Sr4Ca3Zn2 in C2/m | SevenNet-l3i5 (machine-learned potential) (remark: doubtful: it relaxed to a cell whose proportions differ from the given one's by over 8%) | volume of the conventional unit cell 769.6 Å³ | number of formula units Z 2
Zr2CN in R-3m | DFT-PBE | volume of the conventional unit cell (hexagonal axes) 151.3 Å³ | number of formula units Z 3 | volume per atom 12.61 Å³